Calculated properties

chalcopyrite ZnSiAs2 [I-42d] / r²SCAN+rVV10 / elongation of the equilibrium shape 1.02 / flatness of the equilibrium shape 1 / share of the equilibrium shape on its main form of face 44 % / mean surface energy of the equilibrium shape 0.96 J/m² / formation energy of a 5 nm particle -0.105 eV per atom / sphericity of the equilibrium shape 0.94